Calculated properties

monoclinic Bi2Mn2Cs (C2/m)
functional: r2SCAN meta-GGA
volume of the conventional unit cell: 340.1 Å³
number of formula units Z: 2

monoclinic LiGeTaO5 (C2/c)
functional: DFT (PBEsol)
volume of the conventional unit cell (Z = 4): 403.3 Å³
volume per atom: 12.60 Å³